Computed values

formula & space group & functional & vibrational entropy at 50 K [J/(mol K)] & vibrational entropy at 100 K [J/(mol K)] & vibrational entropy at 200 K [J/(mol K)] & vibrational entropy at 298 K [J/(mol K)] & vibrational entropy at 600 K [J/(mol K)] & vibrational entropy at 1000 K [J/(mol K)] & expt. \\
\hline
Tm$_2$Cu$_2$In & P4/mbm & DFT-r2SCAN & 32.0 & 88.5 & 165.0 & 213.0 & 299.0 & 362.5 & - \\
Li2B2O4(OH)4 & P21/c & r2SCAN+rVV10 & 8 & 34 & 101 & 170 & 347 & 514 & - \\
silicon ditelluride (SiTe2) & I$\bar{4}$2d & r2SCAN+rVV10 & 24.6 & 52.8 & 91.8 & 118.2 & 168.0 & 205.8 & - \\
SiO2 & R-3 & DFT-r2SCAN & 3.9 & 11.4 & 28.2 & 43.5 & 81.0 & 114.9 & SiO2 (quartz, P3121): standard entropy = 41.84 J/(mol K) (298.15 K) \\